Computed values

r2SCAN with spin–orbit coupling gives Fe6Ge2P (P-62m) a total spin magnetisation (μ₀M_spin) of 1.37 T.
r2SCAN with spin–orbit coupling gives Ni10 Sr1 Zr1 (Pmmm, No. 47) a total spin magnetisation (μ₀M_spin) of 0.27 T.
r2SCAN with spin–orbit coupling gives As2 Co1 La1 Ni1 (P4/nmm, No. 129) a total spin magnetisation (μ₀M_spin) of 0.14 T.
r2SCAN with spin–orbit coupling predicts that Cu1 Ni1 Pd6 (P4/mmm, No. 123) has a total spin magnetisation (μ₀M_spin) of 0.27 T.
r2SCAN with spin–orbit coupling gives Al4 Mn1 Ni5 (P4/mmm, No. 123) a total spin magnetisation (μ₀M_spin) of 0.47 T.
r2SCAN with spin–orbit coupling predicts that Fe4 Nb1 W1 (P-3m1, No. 164) has a total spin magnetisation (μ₀M_spin) of 1.41 T.
r2SCAN with spin–orbit coupling gives CaCu5-type LaNi5 (P6/mmm) a total spin magnetisation (μ₀M_spin) of 0.25 T.
r2SCAN with spin–orbit coupling gives Ca1 Co1 Zn1 (Cm, No. 8) a total spin magnetisation (μ₀M_spin) of 0.28 T.